Compound, Space group, Method, λe-ph, Percentage of the electron-phonon coupling constant λ from the three lowest branches [%], SC transition temperature (Tc) [K], Tc (anisotropic) [K], Electronic specific heat coefficient γ including electron-phonon enhancement [mJ/(K² mol of formula units)], sum of the spin-up and spin-down DOS at the Fermi energy [per eV per atom]
Ca2Cu, Pnma, r2SCAN meta-GGA, 0.18, 25, 0.00, 0.00, 5.5, 0.66